Computed values

Task: estimate the AM05 result for ordered In0.25Ga0.75N (R3m).
Answer: unit cell volume (hexagonal axes) 301.6 Å³ and number of atoms in the cell 24

Q: What does r²SCAN+rVV10 give for Rb3NpSe4 (P2/c)?
A: The unit cell volume is 553.0 Å³ and the number of atoms in the cell is 16.

Q: What does HSEsol give for ZrAuCuZn (F-43m)?
A: The unit cell volume is 255.8 Å³ and the number of formula units Z is 4.

Task: estimate the AM05 result for MnTe5 (P2/m).
Answer: unit cell volume 179.3 Å³, number of formula units Z 1 and volume per atom 29.88 Å³

Q: What does DFT-r2SCAN give for Pt2NiCuAl2 (R3m)?
A: The unit cell volume (hexagonal axes) is 289.7 Å³ and the number of formula units Z is 3.

Q: What does HSE06+D3(BJ) give for PtTeS4 (P-1)?
A: The unit cell volume (6 atoms) is 122.9 Å³.

Q: What does HISS give for PbZn4Se3Te2 (R3m)?
A: The unit cell volume (hexagonal axes) is 823.5 Å³, the number of formula units Z is 3 and the volume per atom is 27.45 Å³.

Task: estimate the PBEsol+SOC result for ThS2 (Fm-3m).
Answer: unit cell volume (Z = 4) 286.2 Å³